Formula; Symmetry; Method; Remark; Result
Co6NiPt; P-6m2; DFT-r2SCAN; -; "largest site-resolved magnetic moment 2.00 μB; net magnetization 1.54 T; absolute value of the spin polarization at EF 40 %; FM stabilisation energy against the most favourable competing order 111 meV per magnetic atom"
Be2 Ce1 N1 Pt2; No. 139; DFT-r2SCAN; the magnetic order is undecided; "largest site-resolved magnetic moment 0.97 μB; net magnetization 0.15 T; absolute value of the spin polarization at EF 16 %; FM stabilisation energy against the most favourable competing order 0.0 meV per magnetic atom"
Al15 Ni1 O48 W8; No. 149; DFT-HSE06; -; "largest site-resolved magnetic moment 2.12 μB; net magnetization 0.05 T"
V4Fe8Ga3Si; Pm-3m; DFT-r2SCAN; -; "largest site-resolved magnetic moment 1.98 μB; net magnetization 0.00 T; absolute value of the spin polarization at EF 0.00 %"